Simulation summary

hexagonal La(0001) deposited on BAs(110) by r2SCAN+rVV10 with HSE06 band edges (remark: this method failed a lab check: a barrier's change between two metals on one substrate) -> electron Schottky barrier 1.38 eV, hole Schottky barrier 0.37 eV
diamond(001)/Lu3Si5 interface by r2SCAN with HSE06 band edges (remark: this method failed its lab check) -> electron Schottky barrier 4.24 eV, hole Schottky barrier 1.06 eV